Simulation summary

[r2SCAN meta-GGA] Zr2NiSn (P21/m, monoclinic): volume = 20.0 Å³/atom
[BEEF-vdW] VPbO2 (R-3m, rhombohedral), [11-20] axis strained uniaxially by -1%: volume = 15.1 Å³/atom
[r2SCAN+U] SrxCa1−xV3O7 (x = 0.5) (Pnma, orthorhombic), configurationally random alloy: volume = 13.3 Å³/atom
[OFR2] ZrGe (zirconium monogermanide) (Cmcm, orthorhombic): volume = 18.5 Å³/atom